First-principles data

1. CsCu3TiSe4 in P21/m: r2SCAN+rVV10 ΔH_f -0.87 eV per atom
2. Ti3Fe2Ga in P4/mmm: MS-B86bl ΔH_f -0.41 eV per atom
3. Tm2W3O12 in Pba2: r2SCANh ΔH_f -2.85 eV per atom
4. NaB3O5 (sodium triborate) in P21/c: BLYP ΔH_f -2.51 eV per atom; vs measured: formation enthalpy -2299.1 kJ/mol (monoclinic, 298 K)
5. Sr6AlSi2 in C2/m: r2SCAN meta-GGA ΔH_f -0.30 eV per atom
6. CsTlPb2Cl6 in Amm2: r2SCAN+rVV10 ΔH_f -1.56 eV per atom
7. Rh5CuGa6 in Immm: r2SCAN meta-GGA ΔH_f -0.59 eV per atom
8. YNbO4 in P2/c: DFT (PBEsol) ΔH_f -3.26 eV per atom
9. FeIn2SiSe6 in P1: r2SCAN+rVV10 ΔH_f -0.52 eV per atom
10. YRh2Sn in P63/mmc: r2SCAN meta-GGA ΔH_f -0.79 eV per atom
11. Sc4Ni2PdZn in R-3m: r2SCAN meta-GGA ΔH_f -0.54 eV per atom
12. CaNiGe2O6 in P21/c: r2SCAN+U ΔH_f -2.14 eV per atom